Simulation summary

crystal, space group, theory, remark, result
Ti15RhPb16O48, I4mm, r²SCAN, the magnetic order is undecided, largest atomic moment 0.42 μB; magnetisation 0.01 T; lead of parallel spins over the best other order 0.0 meV per magnetic atom
MnZnO2, Pna21, r²SCAN, -, largest atomic moment 3.93 μB; magnetisation 0.00 T; lead of parallel spins over the best other order -121 meV per magnetic atom
FePd6Au, Fm-3m, r²SCAN, -, largest atomic moment 3.62 μB; magnetisation 0.52 T; size of the spin polarisation at Fermi level 63 %; lead of parallel spins over the best other order 61 meV per magnetic atom
V11MnN6H2, Cm, r²SCAN, the magnetic order is undecided, largest atomic moment 2.97 μB; magnetisation 0.19 T; size of the spin polarisation at Fermi level 15 %; lead of parallel spins over the best other order -2 meV per magnetic atom
Ir2ScAgO6, P-1, r²SCAN, -, largest atomic moment 0.09 μB; magnetisation 0.01 T; size of the spin polarisation at Fermi level 4 %
CBi, C2/m, r²SCAN+rVV10, the magnetic order is undecided, largest atomic moment 0.24 μB; magnetisation 0.00 T; size of the spin polarisation at Fermi level 0.00 %; lead of parallel spins over the best other order 0.0 meV per magnetic atom
CoGeS4, P1, r²SCAN+rVV10, the magnetic order is undecided, largest atomic moment 2.31 μB; magnetisation 0.02 T; size of the spin polarisation at Fermi level 82 %
V3MgO4, I4/mmm, r²SCAN, -, largest atomic moment 2.11 μB; magnetisation 0.00 T; lead of parallel spins over the best other order -357 meV per magnetic atom
V8TiBi7O32, P1, r²SCAN, the magnetic order is undecided, largest atomic moment 0.61 μB; magnetisation 0.02 T; lead of parallel spins over the best other order 0.0 meV per magnetic atom
CrNa3F6, R-3, HSE, the magnetic order is undecided, largest atomic moment 2.44 μB; magnetisation 0.26 T; lead of parallel spins over the best other order 0.0 meV per magnetic atom
Ti2BaO4, C2, r²SCAN+U, -, largest atomic moment 0.62 μB; magnetisation 0.10 T; lead of parallel spins over the best other order -8 meV per magnetic atom
Sn4Cu3BaO12, Im-3, r²SCAN+U, -, largest atomic moment 0.71 μB; magnetisation 0.15 T; lead of parallel spins over the best other order 1 meV per magnetic atom
AlNiMn, Imma, r²SCAN, -, largest atomic moment 3.87 μB; magnetisation 0.00 T; size of the spin polarisation at Fermi level 0.00 %; lead of parallel spins over the best other order -96.9 meV per magnetic atom
WNi2ZnO6, R3, r²SCAN, -, largest atomic moment 1.60 μB; magnetisation 0.00 T; lead of parallel spins over the best other order -27 meV per magnetic atom
Cr2Sc2Ba3P2O5, I4/mmm, r²SCAN, -, largest atomic moment 2.92 μB; magnetisation 0.00 T; size of the spin polarisation at Fermi level 0.00 %; lead of parallel spins over the best other order -114 meV per magnetic atom
Ni3Fe8TeO18, P3, r²SCAN+U, the magnetic order is undecided, largest atomic moment 3.91 μB; magnetisation 0.08 T; lead of parallel spins over the best other order -186 meV per magnetic atom
Mn4Co2O11, C2/c, r²SCAN+U, -, largest atomic moment 2.54 μB; magnetisation 0.00 T; lead of parallel spins over the best other order -19 meV per magnetic atom
PuCu2O4, I41/a, r²SCAN+U, -, largest atomic moment 3.57 μB; magnetisation 0.00 T; lead of parallel spins over the best other order -11 meV per magnetic atom
RuCr2S5, C2/c, r²SCAN+rVV10, the magnetic order is undecided, largest atomic moment 2.66 μB; magnetisation 0.11 T; lead of parallel spins over the best other order -4 meV per magnetic atom
ErCoGe, P-62m, r²SCAN, 4f moments left out; the magnetic order is undecided, largest atomic moment 1.66 μB; magnetisation 0.00 T; size of the spin polarisation at Fermi level 0.00 %; lead of parallel spins over the best other order -85 meV per magnetic atom
IrNi2Ba2, R-3m, r²SCAN+rVV10, the magnetic order is undecided, largest atomic moment 0.04 μB; magnetisation 0.06 T; size of the spin polarisation at Fermi level 19 %
CrGe2, I4/mcm, r²SCAN, -, largest atomic moment 2.50 μB; magnetisation 0.00 T; size of the spin polarisation at Fermi level 0.00 %; lead of parallel spins over the best other order -163 meV per magnetic atom
V2NiCu2O8, P21/c, r²SCAN, -, largest atomic moment 1.61 μB; magnetisation 0.00 T; lead of parallel spins over the best other order -7 meV per magnetic atom
K2Mn3Po4, Ibam, r²SCAN+rVV10, -, largest atomic moment 4.36 μB; magnetisation 0.00 T; lead of parallel spins over the best other order -206 meV per magnetic atom
RuHfSr2O6, I4/m, r²SCAN, -, largest atomic moment 1.13 μB; magnetisation 0.18 T; size of the spin polarisation at Fermi level 100 %; lead of parallel spins over the best other order 21 meV per magnetic atom
Ba2MnAlN3, P-1, r²SCAN, -, largest atomic moment 3.59 μB; magnetisation 0.00 T; lead of parallel spins over the best other order -199 meV per magnetic atom
Pt4Ba8K, C2/m, r²SCAN, the magnetic order is undecided, largest atomic moment 0.04 μB; magnetisation 0.01 T; size of the spin polarisation at Fermi level 12 %
Ru2WO6, Pna21, r²SCAN+U, -, largest atomic moment 0.62 μB; magnetisation 0.00 T; lead of parallel spins over the best other order -21 meV per magnetic atom
BiV5O10, P1, r²SCAN+U, -, largest atomic moment 1.40 μB; magnetisation 0.45 T; lead of parallel spins over the best other order 4 meV per magnetic atom
Ga3CuO6, P21/m, r²SCAN, -, largest atomic moment 0.95 μB; magnetisation 0.00 T; size of the spin polarisation at Fermi level 0.00 %; lead of parallel spins over the best other order -12 meV per magnetic atom
NiAu6, R-3m, r²SCAN, -, largest atomic moment 0.56 μB; magnetisation 0.05 T; size of the spin polarisation at Fermi level 20 %; lead of parallel spins over the best other order 9 meV per magnetic atom
Co12Mn2P7, R-3, r²SCAN, the magnetic order is undecided, largest atomic moment 2.82 μB; magnetisation 0.00 T; size of the spin polarisation at Fermi level 0.00 %; lead of parallel spins over the best other order -3 meV per magnetic atom